{"formula": "orthorhombic LaBi2", "sg": "Cmmm", "xc": "r²SCAN+rVV10", "E above hull [meV per atom]": 23, "atomization energy per atom [eV/atom]": 3.97, "N(E_F) [per eV per atom]": 0.44, "unrenormalized Sommerfeld coefficient γ_0 [mJ/(mol K²)]": 3.12, "density [g/cm3]": 9.68, "E_form (SOC) [eV/atom]": -0.863}
{"formula": "cubic BaPd4Si12", "sg": "Im-3", "xc": "DFT-r2SCAN", "E above hull [meV per atom]": 187, "atomization energy per atom [eV/atom]": 4.54, "N(E_F) [per eV per atom]": 0.50, "unrenormalized Sommerfeld coefficient γ_0 [mJ/(mol K²)]": 20.1, "density [g/cm3]": 4.97}
{"formula": "ThRh2", "sg": "P63/mmc", "xc": "DFT-r2SCAN", "molar heat capacity at constant volume at 50 K [J/(mol K)]": 39.6, "molar heat capacity at constant volume at 100 K [J/(mol K)]": 62.4, "molar heat capacity at constant volume at 200 K [J/(mol K)]": 71.4, "molar heat capacity at constant volume at 298 K [J/(mol K)]": 73.2, "molar heat capacity at constant volume at 600 K [J/(mol K)]": 74.4, "molar heat capacity at constant volume at 1000 K [J/(mol K)]": 74.7}
{"formula": "rhombohedral Zr4VC3N2", "sg": "R-3m", "xc": "PBEsol+DMFT", "electronic specific heat coefficient [mJ/(mol K²)]": 7.62}
{"formula": "monoclinic Y2VIr2Rh", "sg": "C2/m", "xc": "PBEsol+DMFT", "electronic specific heat coefficient [mJ/(mol K²)]": 9.930}
{"formula": "triclinic ZrPd4Au7", "sg": "P-1", "xc": "DFT-r2SCAN", "E above hull [meV per atom]": 45, "atomization energy per atom [eV/atom]": 4.12, "N(E_F) [per eV per atom]": 0.36, "unrenormalized Sommerfeld coefficient γ_0 [mJ/(mol K²)]": 10.3, "density [g/cm3]": 15.57, "E_form (SOC) [eV/atom]": -0.295}
{"formula": "BaSrGa2Ge2", "sg": "P63/mmc", "xc": "DFT-r2SCAN", "E above hull [meV per atom]": 1, "atomization energy per atom [eV/atom]": 3.52, "N(E_F) [per eV per atom]": 0.39, "unrenormalized Sommerfeld coefficient γ_0 [mJ/(mol K²)]": 5.46, "density [g/cm3]": 5.35}
{"formula": "orthorhombic SrPd2P", "sg": "Pnma", "xc": "DFT-r2SCAN", "E above hull [meV per atom]": 121, "atomization energy per atom [eV/atom]": 4.18, "N(E_F) [per eV per atom]": 0.44, "unrenormalized Sommerfeld coefficient γ_0 [mJ/(mol K²)]": 4.16, "density [g/cm3]": 7.34}
{"formula": "Ti2NbSi6", "sg": "C222", "xc": "DFT-r2SCAN", "E above hull [meV per atom]": 14, "atomization energy per atom [eV/atom]": 5.40, "N(E_F) [per eV per atom]": 0.28, "unrenormalized Sommerfeld coefficient γ_0 [mJ/(mol K²)]": 5.85, "density [g/cm3]": 4.65}
{"formula": "tetragonal Y4ZrSb5", "sg": "I4/m", "xc": "r²SCAN+rVV10", "E above hull [meV per atom]": 33, "atomization energy per atom [eV/atom]": 4.99, "N(E_F) [per eV per atom]": 0.26, "unrenormalized Sommerfeld coefficient γ_0 [mJ/(mol K²)]": 6.1, "density [g/cm3]": 6.19, "E_form (SOC) [eV/atom]": -1.260}
{"formula": "CoAg2Cu2Al5", "sg": "Cm", "xc": "PBEsol+DMFT", "electronic specific heat coefficient [mJ/(mol K²)]": 7.72}
{"formula": "anti-K2NiF4-type Ca4As2O", "xc": "PET-OMAD-S (machine-learned potential)", "frequency of the lowest Γ-point optical mode (negative values denote imaginary frequencies) [cm⁻¹]": 103.5, "isotropically averaged linear thermal expansion coefficient (TEC) at 300 K [×10⁻⁶ K⁻¹]": 16.87, "basal-plane linear expansion coefficient α_⊥ at 300 K [×10⁻⁶ K⁻¹]": 9.191, "α_c at 300 K [×10⁻⁶ K⁻¹]": 32.23, "Gruneisen gamma at 300 K": 1.725, "C_P(T = 300 K) [J/(mol K)]": 165.20}